DFT results

Within LDA, monoclinic NaAlTe2 (C2, no. 5) is found to have a conventional cell volume (Z = 4) of 679.6 Å³.